Calculated properties

AgCuPdAl (space group F-43m, cubic) was studied in DFT (PBEsol), where its unit cell volume equals 225.0 Å³ and its number of formula units Z equals 4.

ThSi2-type barium digermanide (space group I41/amd, tetragonal) was studied in vdW-DF3-opt2, where its unit cell volume equals 334.1 Å³, its number of atoms in the cell equals 12 and its volume per atom equals 27.84 Å³.